| Crystal | Symmetry | Functional | Result |
|---|---|---|---|
| ordered In0.25Al0.75Bi | I-42m | r²SCAN | shear modulus 23 GPa; Young's modulus 59 GPa |
| Pb7Cl2F12 | P-6 | GW (G0W0 from r2SCAN) | calculated band gap 6.56 eV |
| phosphorus pentoxide (P2O5) | C2/c | G0W0 from r2SCAN | least direct gap by G0W0 from r2SCAN 9.22 eV; excess of the least direct gap over the band gap by G0W0 from r2SCAN 0.06 eV |
| AgI (100) [F-43m]/CuInTe2 (001) [I-42d] stack, lattice match 3 | - | r2SCAN+rVV10 | shortest distance across 2.70 Å |